DFT results

[r²SCAN+U] K2Li2NpO4 (C2/m): electric field gradient (EFG) V_zz at potassium nuclei = 1.57 ×10²¹ V/m², EFG asymmetry (K) = 0.60, modulus of the potassium nuclear quadrupole coupling e²Qq/h = 2.29 MHz, position of the highest-frequency peak in the potassium NQR spectrum = 1.21 MHz, electric field gradient (EFG) V_zz at lithium nuclei = 0.096 ×10²¹ V/m², EFG asymmetry (Li) = 0.06